Simulation summary

[HSE06] LaNi3Rh2 intermetallic (Cmmm): volume = 15.2 Å³ per atom
[MACE-MPA-0 (machine-learned potential)] Mn3FeNi12 intermetallic (Im-3m): formation energy = -0.12 eV per atom
[GW (G0W0 from r2SCAN)] SiC (P42/mnm): calculated smallest direct gap = 4.011 eV [experimental value: SiC (cubic, F-43m): smallest direct gap 6.0 eV (300 K)]
[r2SCAN] TaSbO5 (C2/c): shear modulus = 114 GPa, Young's modulus = 293 GPa, Poisson ratio = 0.28, density = 7.46 g/cm³, hydrostatic bulk modulus = 218 GPa, universal anisotropy index = 2.0
[r2SCAN] Sr4Zn2AlSi5 (strontium zinc aluminum silicide) (P-6m2): shear modulus = 37.7 GPa, Young's modulus = 92.0 GPa, Poisson ratio = 0.22, density = 3.74 g/cm³, hydrostatic bulk modulus = 53.4 GPa, universal anisotropy index = 0.14
[r2SCAN] TiMnRuGe (I-4m2): largest spin moment within a sphere = 3.33 μB
[r2SCAN] V14MoIr intermetallic (P4/mmm): net spin moment (with spin-orbit coupling) = 2.84 μB per formula unit
[r2SCAN] NaLuRuH6 (sodium lutetium ruthenium hydride) (F-43m) (remark: without LO-TO splitting): highest zone-center phonon frequency = 1919 cm⁻¹
[r2SCAN] Li4CeO4 (lithium cerium oxide) (Cmcm): formation energy = -2.51 eV per atom
[r2SCAN+U and PBEsol+U] MnTiVSe4 (Cm) (remark: signs depend on the cell's orientation): piezoelectric strain coefficient (d11) = -7.5 pC/N, piezoelectric strain coefficient (d12) = 1.4 pC/N, piezoelectric strain coefficient (d13) = 2.6 pC/N, piezoelectric strain coefficient (d15) = 5.9 pC/N, piezoelectric strain coefficient (d24) = -8.8 pC/N, piezoelectric strain coefficient (d26) = -13.0 pC/N
[r2SCAN+rVV10] amorphous aluminum zirconium magnesium oxide (Zr/(Al+Zr+Mg) = 0.26, Mg/(Al+Zr+Mg) = 0.14) (remark: a learned potential made the glass): density = 3.87 g/cm³
[r2SCAN+rVV10 shifted to the HSE06 gap] PtSnSe4 (C2/m): refractive index at long wavelengths = 3.58, electronic permittivity = 12.8, refractive index at 589 nm = 4.75, birefringence at long wavelengths = 0.216, birefringence at 589 nm = 0.282, onset of direct absorption at 1 per μm = 1.66 eV
[r2SCAN+rVV10] AcPS (Pnma): electrons per atom (filled shells, Ac 6d) = 1.9, electrons per atom (filled shells, Ac 5f) = 0.5, band centre from the valence band top (filled shells, Ac 5f) = -3.01 eV, electrons per atom (filled shells, P 3p) = 3.5, electrons per atom (filled shells, S 3p) = 4.6, band centre from the valence band top (filled shells, S 3p) = -2.76 eV
[r2SCAN+rVV10] CaLa2CBi (P4/mmm): calculated band gap with spin-orbit coupling = 0.00 eV
[HSE06] TaIr2B4 (tantalum iridium boride) (Immm), on the lattice of TaCo2B4: lowest optical phonon at the zone centre (negative if imaginary) = 134.6 cm⁻¹
[r2SCAN] Sr2Si2O5(OH)2·H2O (Fdd2): field gradient Vzz (Sr) = -5.10 ×10²¹ V/m², field gradient's asymmetry (Sr) = 0.77, quadrupole coupling size (Sr) = 37.6 MHz, highest NQR line (Sr) = 5.96 MHz, field gradient Vzz (Si) = -3.92 ×10²¹ V/m², field gradient's asymmetry (Si) = 0.64